Calculated properties

MgSc2Ti (P4/mmm) by r2SCAN meta-GGA -> volume of the unit cell (Z = 1) 88.36 Å³
Mn₅As₂Te₂ (P3̄m1) by r²SCAN+rVV10 -> volume of the unit cell 207.5 Å³, number of atoms in the cell 9